DFT results

TiHfY₂N₂O₄ (C2, no. 5) was studied in r2SCAN, where its mean distance from Ti to its 6 nearest neighbours equals 2.028 Å and its mean distance from Hf to its 6 nearest neighbours equals 2.101 Å.